Mo2 Ta1 Zr1 [Imm2] by r2SCAN meta-GGA → average partial charge on zirconium by Bader partitioning 1.14 e, average partial charge on tantalum by Bader partitioning 0.23 e, average partial charge on molybdenum by Bader partitioning -0.68 e
Cs2U(BO3)2 [R-3m] by r²SCAN+U → average partial charge on cesium by Bader partitioning 0.86 e, average partial charge on uranium by Bader partitioning 2.69 e, average partial charge on boron by Bader partitioning 2.40 e, average partial charge on oxygen by Bader partitioning -1.54 e